Simulation summary

DFT-HSE06 gives cubic VRu₃ (space group #221) an electronic density of states near the Fermi level (within about 0.2 eV) of 0.870 states/eV per atom and an average electron speed at the Fermi level of 5.583 10⁵ m/s.